1. TlH₄Cl (C2/m, no. 12): r2SCAN+rVV10 m_e*[010] 0.53 m_e, electron effective mass in a direction tilted 3 degrees from the c axis 0.62 m_e, effective mass of electrons at an angle of 3° to the normal of the (100) plane 0.82 m_e
2. AgAuF₄ (C2/c, no. 15): r2SCAN+rVV10 effective mass of electrons at an angle of 15° to [101] 6.4 m_e, m_e*[010] 20 m_e, effective mass of electrons at an angle of 21° to [101̄] 34 m_e